Calculated properties

With SevenNet-0 (machine-learned potential), we obtain for tetragonal ScTi$_{2}$Co$_{3}$ (space group P4/mmm) a lowest optical phonon at the zone centre (negative if imaginary) of -58.12 cm⁻¹. Calculations on tetragonal MgPt$_{2}$Al (space group I4/mmm) (on the lattice of MgPt2In) with r2SCAN yield a lowest optical phonon at the zone centre (negative if imaginary) of 43.33 cm⁻¹. With LDA, we obtain for trigonal Ge$_{2}$NiCl$_{6}$ (space group P$\bar{3}$) a lowest optical phonon at the zone centre (negative if imaginary) of 80.13 cm⁻¹. With PET-OMat-S (machine-learned potential), we obtain for β-ZnMoO$_{4}$ (-3% biaxial strain in the (100) plane) a lowest optical phonon at the zone centre (negative if imaginary) of 103.5 cm⁻¹. Calculations on cubic Cu$_{7}$Si (space group Fm$\bar{3}$m) with vdW-DF-cx yield a lowest optical phonon at the zone centre (negative if imaginary) of 89.84 cm⁻¹. With r2SCAN, we obtain for rhombohedral Cd$_{5}$S$_{2}$SeTe$_{2}$ (space group R3m) a lowest optical phonon at the zone centre (negative if imaginary) of 22.23 cm⁻¹, a mean lattice thermal conductivity at 300 K of 3.154 W/(m K), a lattice thermal conductivity across the c axis at 300 K of 3.578 W/(m K) and a mean lattice thermal conductivity at 300 K with a single isotope of each element of 3.194 W/(m K). With r2SCAN, we obtain for tetragonal InAsS$_{4}$ (space group I$\bar{4}$) a lowest optical phonon at the zone centre (negative if imaginary) of 75.84 cm⁻¹, a mean electronic relative permittivity of 5.236, a long-wavelength refractive index (mean over directions) of 2.288 and a birefringence (extraordinary less ordinary index) of 0.059. Calculations on Cu3Au-type ZnPt$_{3}$ (on the lattice of CoPt3) with r2SCAN yield a lowest optical phonon at the zone centre (negative if imaginary) of 113.1 cm⁻¹.